[PBEsol] NaRbZnS2 (P3m1): lowest optical phonon at the zone centre (negative if imaginary) = 63.16 cm⁻¹
[r2SCAN+rVV10] orthorhombic PdTe₄ (Pmna): unscreened plasma energy of free electrons = 3.00 eV, least unscreened plasma energy over polarisations = 2.35 eV, lowest plasmon = 17.46 eV, plasmonic quality −ε1/ε2 at 633 nm = 0.34, sunlight absorbed by an opaque piece = 37 %, daylight through a 10 nm film = 17 %